DFT results

Calculations on the calcium magnesium lead germanide CaMg4Pb2Ge (#123) with r2SCAN meta-GGA yield a density of 5.05 g/cm³, an energy above competing phases of 87 meV/atom, a cohesive energy of 2.60 eV/atom and a states at Fermi level of 0.34 per eV per atom.